BiScSiO5 [P2_1/c, No. 14] by r2SCAN → net magnetization 0.00 μB per atom
SrIn4Ga3 [P4/mmm, No. 123], Al replacing Ga (Al_Ga) (5-fold site), 1 of 12 replaced by HSE06 → near-Fermi-level density of states (DOS, window half-width ≈ 0.4 eV) 0.296 states/eV per atom
Sc2IrAgGa4 [Amm2, No. 38] by r2SCAN → 3d-projected local density of states at the Fermi level per eV per scandium atom 0.72, 5d-projected local density of states at the Fermi level per eV per iridium atom 0.40, 4d-projected local density of states at the Fermi level per eV per silver atom 0.060, 4s-projected local density of states at the Fermi level per eV per gallium atom 0.022, 4p-projected local density of states at the Fermi level per eV per gallium atom 0.24
LaScSe3 [Pnma, No. 62], absolute temperature 300 K by r2SCAN+rVV10 → median mean free path of heat-carrying phonons 9.0 nm, median vg of heat-carrying phonons 1.9 km s⁻¹, median τ of heat-carrying phonons 4.8 ps